Calculated properties

formula  space group  method  result
Zn3GeO4  R3m  rev-vdW-DF2  unit cell volume (hexagonal axes, Z = 3) 301.7 Å³
GaTi$_{2}$Sn$_{8}$TaO$_{16}$  C222, no. 21  r2SCAN+U  cell volume V (56 atoms) 874.7 Å³